| formula | space group | functional | remark | result |
|---|---|---|---|---|
| delta′-SrSiO3 | P21/c | DFT (r2SCAN) | - | electron effective mass 0.45 m_e |
| La2Ni2Al3 | C2/m | DFT (r2SCAN) | - | width of hyperbolic range 0.00 eV; mean interband ε2 from 800 to 2500 nm 40 |
| Ta2NbBe9 | R-3m, No. 166 | DFT (r2SCAN) | - | states at the Fermi level 0.25 per eV per atom |
| Hf2Ti3Co2Pd13 | P4/mmm, No. 123 | PBEsol+DMFT at 600 K with a fixed double counting, paramagnetic | - | mass enhancement by DMFT 1.83; electronic heat capacity coefficient γ by DMFT, per formula unit 45.8 mJ/(mol K²); largest instantaneous local moment along one axis by DMFT 1.62 μB; paramagnet's largest lasting local moment along one axis by DMFT 0.60 μB |
| Zr4N3 | C2/m, No. 12 | WC | - | calculated band gap 0.00 eV |
| BaSrPdO3 | Imm2, No. 44 | DFT (r2SCAN) | signs depend on the cell's orientation | Pockels coefficient (r23) 5.87 pm/V; Pockels coefficient (r33) 1.36 pm/V; Pockels coefficient (r42) 1.28 pm/V; Pockels coefficient (r51) 0.04 pm/V; Pockels coefficient (r13) 0.04 pm/V |
| orthorhombic Ni2Ge(001)/hexagonal AlN(10-10) | - | r²SCAN+rVV10 with HSE06 band edges | this method failed a lab check: a barrier's change between two metals on one substrate | electron barrier 3.35 eV; hole barrier 2.30 eV |
| MgZnSnO4 | Imma | hybrid DFT (HSE06) | - | lattice thermal conductivity along a at 300 K by the Boltzmann equation in HSE06 17.34 W/(m K); lattice thermal conductivity along b at 300 K by the Boltzmann equation in HSE06 23.07 W/(m K); lattice thermal conductivity along c at 300 K by the Boltzmann equation in HSE06 16.54 W/(m K); free path beyond which half of the heat is carried at 300 K by the Boltzmann equation in HSE06 122.7 nm; mean lattice thermal conductivity with one isotope of each element at 300 K by the Boltzmann equation in HSE06 19.57 W/(m K); share of the heat-carrying phonons' scattering that is by four-phonon collisions at 300 K by the Boltzmann equation in HSE06 3.3 % |